DFT results

With HSE, we obtain for a (100)-oriented Cu3V2O11 surface (No. 12) (outermost layer 2 O, subsurface 4 Cu, from the bulk band edges) a surface electron affinity of 5.1 eV. Calculations on CaSnSe2 (P4/mmm) with r²SCAN yield an energy of formation of -1.4 eV/atom. With r²SCAN, we obtain for YAg (Cmcm) a lowest optical phonon at the zone centre (negative if imaginary) of 88.32 cm⁻¹. With MACE-MPA-0+D3(BJ) (machine-learned potential), we obtain for InHgTeI (No. 156) a volume of 36 Å³/atom. Calculations on delta-yttrium sesquisulfide (T/K = 300) with r²SCAN yield a lattice thermal conductivity (a) of 2.7 W/(m K), a lattice thermal conductivity (b) of 4.2 W/(m K) and a lattice thermal conductivity (c) of 2.2 W/(m K). Calculations on Al2NiEr (No. 63) with r²SCAN yield a unscreened plasma energy of free electrons of 4.02 eV, a least unscreened plasma energy over polarisations of 3.17 eV, a lowest plasmon of 15.24 eV, a plasmonic quality −ε1/ε2 at 633 nm of 0.10, a sunlight absorbed by an opaque piece of 43 % and a daylight through a 10 nm film of 24 %. With HSEsol, we obtain for Pb3MgS2Se2 (No. 160) a computed band gap of 0.6 eV. With r²SCAN, we obtain for AuPdNi4 (No. 216) a colour CIELAB (L*) of 83, a colour CIELAB (a*) of -2, a colour CIELAB (b*) of 2 and a colour CIELAB (C*) of 3. With r2SCAN+rVV10, we obtain for cadmium diiodide (No. 166) (T/K = 300) a cubic forces at classical thermal displacements percent of harmonic of 24, a four phonon percent of heat carrying phonons scattering of 11 and a tunnelling percent of conductivity of 10. With r2SCAN with HSE06 band edges, we obtain for a Nb-for-Hf substitution (NbHf) in HfSrSi3O9 (No. 188) a unpaired electrons (charge +1) of 0.00, a unpaired electrons (charge 0) of 1 and a unpaired electrons (charge -1) of 2. With r²SCAN, we obtain for NaCO2Cl (C2/m) a volume of 18 Å³/atom. With r2SCAN+rVV10 shifted to the HSE06 gap, we obtain for Sr3Ge2As4 (No. 14) a refractive index at 589 nm (at 27° from a) of 3.67, a refractive index at 589 nm (along b) of 3.99 and a refractive index at 589 nm (at 49° from c) of 4.21. Calculations on SnNaCsO3 (No. 63) with r²SCAN yield a hole mass (along c) of 0.82 m_e, a hole mass (along a) of 3.9 m_e and a hole mass (along b) of 29 m_e. With MS-B86bl, we obtain for RuAsO4 (No. 109) an energy of formation of -0.9 eV/atom. Calculations on a neutral F self-interstitial (F_i) in RhNiF6 (No. 148) (32-site supercell) with HISS (remark: doubtful) yield a computed widest gap near the Fermi level of 2.985 eV. With r²SCAN, we obtain for migration of the P interstitial in magnesium monoxide (charge state -1) (remark: this method missed its lab check) a migration barrier (in all three dimensions) of 1.27 eV.